First-principles data

PBE+U predicts that Cs₃CrO₃ (P2₁3) has a lattice parameter a of 9.339 Å.
GGA-PBE predicts that AuAsSn2O6 (Pmm2) has an avg. NN distance rNN of 1.980 Å and a mean distance between the arsenic site and the 4 closest atoms of 2.007 Å.